Calculations on FeCo$_2$O$_4$ in Imma with r2SCAN+U yield a D$_{calc}$ of 5.57 g/cm^3 and an E$_{hull}$ (compound itself excluded from the hull) of 29 meV atom⁻¹.